DFT results

[r²SCAN+U] triclinic MgCo4P8O28 (P1): P–O nearest-neighbor distance = 1.49 Å, Co–O nearest-neighbor distance = 1.86 Å, Mg–O nearest-neighbor distance = 1.99 Å